formula & space group & theory & remark & magnetic moment [μB/formula unit] \\
\hline
KNi$_{2}$O$_{4}$ & R-3m & r2SCAN+U & - & 0.00 \\
KCo2Sb2 & I4/mmm & r2SCAN+rVV10 & - & 0.00 \\
Lu7BiO12 & C2/c & DFT-r2SCAN & - & 0.00 \\
ZrGeO4 & I41/a & DFT-r2SCAN & - & 0.00 \\
Sc$_{2}$TiO$_{5}$ & Cmcm & r2SCAN+U & - & 0.00 \\
Cu$_{2}$CrScO$_{4}$ & C2/m & AM05+U & - & 0.00 \\
Sr$_{2}$CaSnS$_{4}$ & P2/m & DFT-r2SCAN & - & 0.00 \\
CaRhBe & P4/nmm & vdW-DF3-opt2 & - & 0.00 \\
Hf$_{2}$NbC$_{3}$ & Pnma & DFT-r2SCAN & - & 0.00 \\
Ba$_{8}$V$_{7}$O$_{22}$ & C2/m & r2SCAN+U+rVV10 & the magnetic order is undecided & 7.00 \\
TiNbN$_{2}$ & R3m & DFT-r2SCAN & - & 0.00 \\
Ca$_{2}$Ga$_{6}$O$_{11}$ & Pnnm & PBE0 & - & 0.00 \\
SrHfSe$_{3}$ (strontium hafnium selenide) & Cmcm & r2SCAN+rVV10 & - & 0.00 \\
Cs$_{3}$In$_{6}$Sb$_{2}$As$_{4}$ & Immm & r2SCAN+rVV10 & - & 0.00 \\
La2Au & Pnma & DFT-r2SCAN & - & 0.00 \\
YNb$_{3}$O$_{6}$ & P-62m & DFT-r2SCAN & - & 0.00 \\
Mn$_{2}$Ni$_{2}$SbAs & I-42d & DFT-r2SCAN & - & 8.06 \\
KIn$_{4}$(PF$_{6}$)$_{4}$I & I4 & r2SCAN+rVV10 & - & 0.00 \\
CdC2O4 & P21/c & r2SCAN+rVV10 & - & 0.00 \\
RbAu(SO$_{4}$)$_{2}$ & P-1 & HSE06+D3 & - & 0.00 \\
NaBiCu$_{2}$O$_{4}$ & P4/nmm & DFT-r2SCAN & - & 0.00 \\
VFePd$_{3}$Ni$_{3}$ & P-4m2 & WC & another spin order may be lower & 5.30 \\
WCr$_{2}$PtN & P4/mmm & DFT (LDA) & - & 0.00 \\
CuHgMn$_{2}$O$_{6}$ & C2/m & r2SCAN+U & - & 0.00 \\